With PBEsol on HSE06 bands+SOC, we obtain for CdZnS2 (P-4m2) (under 0.5 GPa) an electron mobility averaged over all directions at 300 K of 416.2 cm²/Vs, a mobility of electrons within the basal plane at T = 300 K of 416.3 cm²/Vs, a 300 K electron mobility along the crystallographic c-axis of 416.1 cm²/Vs, a directionally averaged hole mobility at 300 K of 44.60 cm²/Vs, a hole mobility in the ab plane at 300 K of 45.75 cm²/Vs and a mobility of holes in the c direction at 300 K of 42.31 cm²/Vs. With r²SCAN+SOC, we obtain for Tb2O2Te (I4/mmm) a conductivity-to-relaxation-time ratio (undoped, a direction, 900 K) of 0.0040 ×10¹⁸ per Ω m s and a ratio of c-axis electrical conductivity to relaxation time at 900 K without doping of 0.00019 ×10¹⁸ per Ω m s. Calculations on Cs3Pr2TmS6 (C2/m) with r²SCAN+rVV10 yield a cell volume per atom of 30.2 Å³/atom. With r²SCAN+rVV10, we obtain for Rb2Ag3PaBr12 (R-3m) a formation enthalpy of -1.07 eV per atom. With r²SCAN, we obtain for La2Ir4GeAs3 (P-4m2) a PDOS(EF) of lanthanum 5d orbitals per eV per atom of La of 0.69, a PDOS(EF) of lanthanum 4f orbitals per eV per atom of La of 0.12, a PDOS(EF) of iridium 5d orbitals per eV per atom of Ir of 0.46, a PDOS(EF) of germanium 4s orbitals per eV per atom of Ge of 0.076, a PDOS(EF) of germanium 4p orbitals per eV per atom of Ge of 0.33 and a PDOS(EF) of arsenic 4s orbitals per eV per atom of As of 0.049. Calculations on SrYAgSeS2 (Cmcm) with r²SCAN shifted to the HSE06 gap yield a refractive index at 589 nm for light polarized along a of 2.61, an index of refraction along b at a wavelength of 589 nm of 2.56 and a refractive index along the c axis at 589 nm of 2.60. Calculations on C4H8ClLiO2 (P212121) with r²SCAN+rVV10 yield an EFG Vzz (Li) of -0.043 ×10²¹ V/m², a Li quadrupolar asymmetry parameter ηQ of 0.85, a magnitude of e²qQ/h at the Li site of 0.041 MHz, a highest NQR transition frequency for Li of 0.023 MHz, an EFG Vzz (Cl) of 2.25 ×10²¹ V/m² and a Cl quadrupolar asymmetry parameter ηQ of 0.81. With HSE06, we obtain for Cd2ZnTe2S (Cmc21) a computed minimum vertical gap between the valence and conduction bands of 1.94 eV.